DFT results

Ba2NiPt4Sb3 [P-4m2] by DFT-r2SCAN -> electric field gradient (EFG) Vzz at barium nuclei 1.82 ×10²¹ V/m², EFG asymmetry (Ba) 0.80, magnitude of the Ba quadrupole coupling constant 10.4 MHz, highest ν_NQR(Ba) 5.72 MHz, electric field gradient (EFG) Vzz at nickel nuclei 3.36 ×10²¹ V/m²
Pb2Ti3O8 [C2/m] by HSE06+D3 -> mean atomic volume 13 Å³/atom